At the hybrid DFT (HSE06) level, Ni2HfSe3 (P2_1/m) shows a calculated band gap of 0.0 eV.
At the r²SCAN+rVV10 level, Bi2AlSe2BrCl4 (P-1) shows a mean atoms-in-molecules (AIM) basin volume for Bi of 23.9 Å^3, a mean atoms-in-molecules (AIM) basin volume for Al of 4.5 Å^3, a mean atoms-in-molecules (AIM) basin volume for Se of 31.7 Å^3, a mean atoms-in-molecules (AIM) basin volume for Br of 31.4 Å^3 and a mean atoms-in-molecules (AIM) basin volume for Cl of 32.4 Å^3.
According to DFT (r2SCAN), TaCuAu (P-6m2) has a reflectivity for light of wavelength 450 nm of 60 %, a reflectivity for light of wavelength 550 nm of 64 %, a reflectivity for light of wavelength 633 nm of 64 % and a reflectivity for light of wavelength 650 nm of 64 %.
According to DFT (r2SCAN), Sc3NiAg (Fmmm) has a λ at the reflectance dip of 520 nm and a R_min at the reflectivity dip of 42 %.
At the r²SCAN + SOC level, HfFeIrAl (F-43m) (remark: The undoped crystal's own electrons and holes change the coefficient by 10 μV/K or more up to 10¹⁹ per cm³ at 600 K and up to 10²⁰ at 900 K, and the second set's often at heavier doping and lower temperature too. Those values hang on the gap, and on giving electrons and holes the same relaxation time. HSE06 gives these bands a gap of 1.40 eV) shows an undoped electrical conductivity over relaxation time at 300 K of 0.00092 ×10¹⁸ per Ω m s, an undoped electrical conductivity over relaxation time at 600 K of 0.19 ×10¹⁸ per Ω m s and an undoped electrical conductivity over relaxation time at 900 K of 1.4 ×10¹⁸ per Ω m s.
According to r²SCAN+rVV10 with HSE06 band edges, cubic BaF2(111) grown on orthorhombic GeS(100) has a VBO (BaF2 − GeS) of -4.24 eV and a CBO (BaF2 − GeS) of 2.90 eV.
According to PET-OMAD-S (machine-learned potential), CuAl2-type AgIn2 (-4.5% biaxial strain parallel to (110)) has a softest optical mode frequency at q = 0 (negative if unstable) of 35.35 cm⁻¹.
According to DFT (LDA), half-Heusler NbFeBi (F-43m) has a hole effective mass (harmonic mean over directions) of 0.926 m0.
At the DFT (r2SCAN) level, Mg8RuGa2 (C2/m) shows an electronic density of states at the Fermi level N(EF) of 0.39 per eV per atom.
At the DFT (r2SCAN) level, Zr2Nb3Fe (R-3m) shows a shear modulus of elasticity of 48.3 GPa, a Young's modulus of 130 GPa, a Poisson coefficient of 0.35, a density ρ of 7.59 g/cm^3, a bulk modulus under hydrostatic loading of 141 GPa and a universal anisotropy index (5G_V/GR + KV/KR − 6) of 0.29.
At the r²SCAN+rVV10 level, the (112) AgReO4 surface (I4_1/a) shows an E_surf of 0.4 J m-2.
At the r²SCAN+rVV10 level, ZnBeSe2 (I-42d) (temperature: 300) shows a lattice thermal conductivity κL in the c direction at 300 K from the phonon BTE with the r2SCAN functional of 18.18 W m⁻¹ K⁻¹.
At the DFT (r2SCAN) level, Sc7S (Cmcm) shows a magnetic polarization J of 0.12 T and a spin polarization of the density of states at the Fermi level of 15 %.
According to r²SCAN+rVV10, monolayer GaSe on a Bi(01-12) electrode has an unrelaxed interfacial cleavage energy of 0.290 J m-2, a monolayer–substrate separation of 3.58 angstrom, a work function Φ of the contact of 4.16 eV and a vacuum level shift on adding the 2D layer of -0.0100 eV.
At the DFT (r2SCAN) level, YScZn4 (P6/mmm) shows a principal EFG component Vzz at the Zn site of 6.15 ×10²¹ V/m², a zinc electric field gradient (EFG) asymmetry parameter of 0.00, a magnitude of e²qQ/h at the Zn site of 18.1 MHz and a highest ν_NQR(Zn) of 5.44 MHz.
According to r²SCAN+rVV10, for the best-conducting or the mean polarisation, Cu3ZnTe4 (I-42m) has a lowest plasmon energy (best-conducting or mean polarization) of 2.30 eV.